Computed values

At the r2SCAN level, CaLaGa3O7 (P21, monoclinic) shows a zz component of the Ca electric-field-gradient tensor in its principal axis system of -3.96 ×10²¹ V/m², a quadrupole asymmetry parameter for calcium of 0.34, a magnitude of C_Q(Ca) of 3.91 MHz, a max. NQR freq. (Ca) of 0.828 MHz, a zz component of the La electric-field-gradient tensor in its principal axis system of -16.0 ×10²¹ V/m² and a quadrupole asymmetry parameter for lanthanum of 0.65.
At the r²SCAN+U level, CuPdPt2O6 (Cmmm, orthorhombic) shows a zz component of the Cu electric-field-gradient tensor in its principal axis system of -22.5 ×10²¹ V/m², a quadrupole asymmetry parameter for copper of 0.09, a magnitude of C_Q(Cu) of 120 MHz and a max. NQR freq. (Cu) of 59.9 MHz.
At the r²SCAN+rVV10 level, BaSnS3 (Cmcm, orthorhombic) shows a zz component of the Ba electric-field-gradient tensor in its principal axis system of 6.50 ×10²¹ V/m², a quadrupole asymmetry parameter for barium of 0.14, a magnitude of C_Q(Ba) of 37.1 MHz, a max. NQR freq. (Ba) of 18.6 MHz, a zz component of the Sn electric-field-gradient tensor in its principal axis system of 1.95 ×10²¹ V/m² and a quadrupole asymmetry parameter for tin of 0.50.
At the r2SCAN level, Ta2MnCoIr2Zn2 (P-4m2, tetragonal) shows a zz component of the Zn electric-field-gradient tensor in its principal axis system of 0.19 ×10²¹ V/m², a magnitude of C_Q(Zn) of 0.570 MHz and a max. NQR freq. (Zn) of 0.159 MHz.
At the r²SCAN+rVV10 level, C30H44N2O4 (P-1) shows a zz component of the N electric-field-gradient tensor in its principal axis system of -8.91 ×10²¹ V/m², a quadrupole asymmetry parameter for nitrogen of 0.21, a magnitude of C_Q(N) of 4.40 MHz and a max. NQR freq. (N) of 3.53 MHz.
At the r²SCAN+U+rVV10 level, TlCaCrCl6 (P-31c) shows a zz component of the Cr electric-field-gradient tensor in its principal axis system of -0.121 ×10²¹ V/m², a quadrupole asymmetry parameter for chromium of 0.01, a magnitude of C_Q(Cr) of 0.440 MHz, a max. NQR freq. (Cr) of 0.220 MHz, a zz component of the Cl electric-field-gradient tensor in its principal axis system of 11.3 ×10²¹ V/m² and a quadrupole asymmetry parameter for chlorine of 0.44.
At the r²SCAN+U level, ThNp2F11 (Ibam, orthorhombic) shows a zz component of the Th electric-field-gradient tensor in its principal axis system of 32.7 ×10²¹ V/m², a quadrupole asymmetry parameter for thorium of 0.19, a magnitude of C_Q(Th) of 2457 MHz and a max. NQR freq. (Th) of 732 MHz.
According to r2SCAN, Zn4InAs3 (R-3m, rhombohedral) has a zz component of the In electric-field-gradient tensor in its principal axis system of -1.34 ×10²¹ V/m², a quadrupole asymmetry parameter for indium of 0.00, a magnitude of C_Q(In) of 25.0 MHz and a max. NQR freq. (In) of 4.17 MHz.